Hg3Zn3SSe5 (P3m1) was studied in TASK, where its hole mass (harmonic mean over directions) equals 0.316 m_e.

Within DFT (PBEsol), Br₆GeScTl (P312) is found to have a hole mass (harmonic mean over directions) of 2.331 m_e, a shear modulus (Hill average) of 6.08 GPa, a Young's modulus (Hill average) of 16.27 GPa, an elastic constant C11 of 34.16 GPa and an elastic constant C12 of 20.79 GPa.

Within rVV10, C$_{4}$H$_{3}$BrN$_{2}$ (P2$_{1}$/c, #14) (pressure: 3 GPa) is found to have a hole mass (harmonic mean over directions) of 1.544 m_e.

Within r2SCAN meta-GGA, TiIrBi (F-43m, #216) is found to have a hole mass (harmonic mean over directions) of 0.363 m_e.

RbMgCuTe$_{2}$ (I-4m2, #119) (+1% uniaxial strain parallel to [110]) was studied in OFR2 (remark: doubtful), where its hole mass (harmonic mean over directions) equals 0.579 m_e.

Within r²SCAN+D3(BJ), Li$_{2}$LaAlO$_{4}$ (I-42m, #121) (remark: doubtful) is found to have a hole mass (harmonic mean over directions) of 2.678 m_e.

Within MS1, Pb$_{3}$SrTa$_{2}$O$_{9}$ (P-3m1, #164) (remark: doubtful) is found to have a hole mass (harmonic mean over directions) of 2.538 m_e.

Within DFT (PBEsol), keatite (silicon dioxide) (strained +2.4% in shear between [001] and [110]) (remark: doubtful) is found to have a hole mass (harmonic mean over directions) of 3.352 m_e.

CdGa$_{2}$Se$_{3}$Te (P1, #1) was studied in BEEF-vdW, where its hole mass (harmonic mean over directions) equals 0.293 m_e.

Within r2SCAN meta-GGA, NaLiWO$_{4}$ (I-4, #82) (remark: doubtful) is found to have a hole mass (harmonic mean over directions) of 6.377 m_e.

Cs$_{2}$Ag$_{2}$TiSe$_{4}$ (C222, #21) was studied in rMS-RPBEl, where its hole mass (harmonic mean over directions) equals 0.726 m_e.

Within r²SCAN+rVV10, SnPt2S2Se4 (C2) is found to have a hole mass (harmonic mean over directions) of 0.714 m_e.

A 2D sheet of Mg$_{3}$Sn$_{5}$O$_{8}$ (Cmm2, #35) (1 monolayer) was studied in DFT-LDA, where its hole mass (harmonic mean over directions) equals 2.764 m_e.

Sn$_{2}$H$_{2}$Cl$_{4}$ (P2$_{1}$/c, #14) (pressure: 2 GPa) was studied in DFT-LDA, where its hole mass (harmonic mean over directions) equals 1.164 m_e.

Within AK13, TlNbO$_{4}$ (Pnc2, #30) is found to have a hole mass (harmonic mean over directions) of 2.085 m_e.

Within r2SCAN meta-GGA, SiP2O6F2 (P-3) is found to have a hole mass (harmonic mean over directions) of 2.622 m_e.

C$_{6}$H$_{6}$INO (P2$_{1}$, #4) (pressure: 1 GPa) was studied in DFT-LDA, where its hole mass (harmonic mean over directions) equals 1.421 m_e.

BaPbHgO$_{2}$Cl$_{2}$ (Cm, #8) (lattice parameters set to BaPbHgO$_{2}$Br$_{2}$ values) was studied in DFT-LDA (remark: doubtful), where its hole mass (harmonic mean over directions) equals 2.511 m_e.

Within DFT (PBEsol), Ba$_{2}$Sr$_{3}$CaO$_{6}$ (C2, #5) (remark: doubtful) is found to have a hole mass (harmonic mean over directions) of 1.510 m_e.

BiTaO4 (P2/c) was studied in r²SCAN+rVV10, where its hole mass (harmonic mean over directions) equals 0.858 m_e.

Within LDA (VWN), ScGaAlN$_{3}$ (P-3m1, #164) is found to have a hole mass (harmonic mean over directions) of 0.621 m_e.

ordered Sc$_{0.25}$Ga$_{0.5}$In$_{0.25}$N (Pmm2, #25) was studied in DFT (PBEsol) (remark: doubtful), where its hole mass (harmonic mean over directions) equals 0.849 m_e.

Within r²SCAN+rVV10, ordered Y$_{3}$Sc$_{0.5}$Al$_{0.5}$N$_{4}$ (P2/m, #10) is found to have a hole mass (harmonic mean over directions) of 0.395 m_e.

ordered Cs$_{0.5}$K$_{1.5}$S (Fmmm, #69) was studied in vdW-DF-C09 (remark: doubtful), where its hole mass (harmonic mean over directions) equals 3.047 m_e.

ordered CsTa₀.₂₅Nb₀.₇₅N₂ (#81) was studied in OFR2, where its hole mass (harmonic mean over directions) equals 0.624 m_e.

AlInB$_{2}$PAs$_{3}$ (Cm, #8) was studied in mBJ, where its hole mass (harmonic mean over directions) equals 0.284 m_e.

Within SCAN, GeGaPSe (P3m1, #156) is found to have a hole mass (harmonic mean over directions) of 0.246 m_e.

HfZrN$_{2}$O (I4mm, #107) was studied in DFT-LDA (remark: doubtful), where its hole mass (harmonic mean over directions) equals 0.575 m_e.

Within TASK, delafossite ScCuO$_{2}$ (R-3m, #166) (under biaxial strain of +4.5% in the (11-20) plane) (remark: doubtful) is found to have a hole mass (harmonic mean over directions) of 1.181 m_e.

double perovskite barium yttrium niobate (+0.5% uniaxial strain parallel to [111]) was studied in DFT-LDA (remark: doubtful), where its hole mass (harmonic mean over directions) equals 1.375 m_e.

Within DFT (PBEsol), ordered CsK$_{0.5}$Rb$_{0.5}$PtC$_{2}$ (Cm, #8) (remark: doubtful) is found to have a hole mass (harmonic mean over directions) of 0.351 m_e.

BaSr$_{2}$Zn$_{3}$O$_{6}$ (C2, #5) was studied in DFT (PBEsol), where its hole mass (harmonic mean over directions) equals 1.877 m_e.